Simulation summary

## Sr8PdAg2 (C2/m, no. 12)
r²SCAN results
states at the Fermi level: 0.72 per eV per atom

## Ti4Ni2Ga5 (P2/m, no. 10)
r²SCAN results
states at the Fermi level: 0.43 per eV per atom

## Hf4PtGe (P4/mcc, no. 124)
r²SCAN results
states at the Fermi level: 0.83 per eV per atom

## La4Ru (I41/amd)
r²SCAN results
states at the Fermi level: 1.03 per eV per atom